Computed values

TlGd<sub>4</sub>Al<sub>3</sub>Ta<sub>2</sub>O<sub>16</sub> in C2/c, monoclinic was studied in r2SCAN+rVV10 (remark: the magnetic order is undecided), where its largest atomic moment equals 6.86 μB, its magnetisation equals 0.00 T and its lead of parallel spins over the best other order equals -2 meV per magnetic atom.
Ni<sub>4</sub>Be<sub>2</sub>Zn<sub>2</sub>Si in I4mm, tetragonal was studied in r2SCAN (remark: the magnetic order is undecided), where its largest atomic moment equals 0.17 μB, its magnetisation equals 0.00 T, its size of the spin polarisation at Fermi level equals 0.00 % and its lead of parallel spins over the best other order equals 0.0 meV per magnetic atom.
Within r2SCAN, Ru<sub>2</sub>IrO<sub>6</sub> in Pnnm, orthorhombic is found to have a largest atomic moment of 0.59 μB, a magnetisation of 0.00 T, a size of the spin polarisation at Fermi level of 0.00 % and a lead of parallel spins over the best other order of -7.4 meV per magnetic atom.
Within r2SCAN+rVV10, GaSnTaS5 in P3m1 (remark: the magnetic order is undecided) is found to have a largest atomic moment of 0.34 μB, a magnetisation of 0.05 T, a size of the spin polarisation at Fermi level of 79 % and a lead of parallel spins over the best other order of 0.0 meV per magnetic atom.
Within r2SCAN, Y<sub>3</sub>Zr<sub>2</sub>Sn<sub>2</sub>Sb in I4/mmm, tetragonal (remark: the magnetic order is undecided) is found to have a largest atomic moment of 0.28 μB, a magnetisation of 0.00 T, a size of the spin polarisation at Fermi level of 0.00 % and a lead of parallel spins over the best other order of -3 meV per magnetic atom.
Ba2FeCrO5 in Pmc21 was studied in r2SCAN+U, where its largest atomic moment equals 3.64 μB, its magnetisation equals 0.00 T and its lead of parallel spins over the best other order equals -118 meV per magnetic atom.
Within r2SCAN, BaCeAu<sub>4</sub>Ge<sub>4</sub> in P4mm, tetragonal (remark: the magnetic order is undecided) is found to have a largest atomic moment of 1.05 μB, a magnetisation of 0.00 T and a size of the spin polarisation at Fermi level of 0.00 %.
FeCo<sub>3</sub> in Fm-3m, cubic was studied in r2SCAN, where its largest atomic moment equals 2.94 μB, its magnetisation equals 2.24 T, its size of the spin polarisation at Fermi level equals 71 % and its lead of parallel spins over the best other order equals 290 meV per magnetic atom.
Within r2SCAN, Co<sub>2</sub>Be in Pnma, orthorhombic is found to have a largest atomic moment of 1.75 μB, a magnetisation of 1.25 T, a size of the spin polarisation at Fermi level of 56 % and a lead of parallel spins over the best other order of 74 meV per magnetic atom.
Ca<sub>16</sub>Cr<sub>15</sub>VO<sub>48</sub> in P-1, triclinic was studied in r2SCAN+U (remark: the magnetic order is undecided), where its largest atomic moment equals 2.19 μB and its magnetisation equals 0.04 T.
FeNb<sub>4</sub>S<sub>8</sub> in P6<sub>3</sub>/mmc, hexagonal was studied in r2SCAN, where its largest atomic moment equals 3.50 μB, its magnetisation equals 0.00 T, its size of the spin polarisation at Fermi level equals 0.00 % and its lead of parallel spins over the best other order equals -8 meV per magnetic atom.
GaV<sub>2</sub>O<sub>4</sub> in I4<sub>1</sub>/amd, tetragonal was studied in r2SCAN+U, where its largest atomic moment equals 1.83 μB, its magnetisation equals 0.00 T and its size of the spin polarisation at Fermi level equals 0.00 %.
Within r2SCAN, Tc<sub>6</sub>CoIr<sub>3</sub> in P2<sub>1</sub>/m, monoclinic is found to have a largest atomic moment of 1.25 μB and a lead of parallel spins over the best other order of -15 meV per magnetic atom.
Within r2SCAN+U, NiZr<sub>2</sub>O<sub>5</sub> in Cmcm, orthorhombic is found to have a largest atomic moment of 1.70 μB, a magnetisation of 0.00 T and a lead of parallel spins over the best other order of -2 meV per magnetic atom.
Within r2SCAN+U, CoRuO<sub>2</sub>(BO<sub>3</sub>) in Cc, monoclinic is found to have a largest atomic moment of 2.56 μB, a magnetisation of 0.00 T and a lead of parallel spins over the best other order of -104 meV per magnetic atom.
Within r2SCAN+rVV10, RhHf<sub>6</sub>Mo<sub>11</sub>O<sub>48</sub> in Cm, monoclinic (remark: the magnetic order is undecided) is found to have a largest atomic moment of 0.32 μB, a magnetisation of 0.01 T and a lead of parallel spins over the best other order of 0.0 meV per magnetic atom.